Calculated properties

According to DFT-r2SCAN, MgPd9Sb2 (P4/mmm) has a CIELAB lightness of 84, a CIE a* of 0.00, a b* coordinate in CIELAB colour space of -1 and a CIELAB chroma of 1. At the DFT-r2SCAN level, Sc5Pd9Si7 (P-6, no. 174) shows a CIELAB lightness of 78, a CIE a* of 0.00, a b* coordinate in CIELAB colour space of 6 and a CIELAB chroma of 6. According to DFT-r2SCAN, Ag8InGa2 (C2/m) has a CIELAB lightness of 90, a CIE a* of -1, a b* coordinate in CIELAB colour space of 5 and a CIELAB chroma of 5. According to DFT-r2SCAN, SrAu3Ge2 (C2/m, no. 12) has a CIELAB lightness of 79, a CIE a* of 0.00, a b* coordinate in CIELAB colour space of 7 and a CIELAB chroma of 7.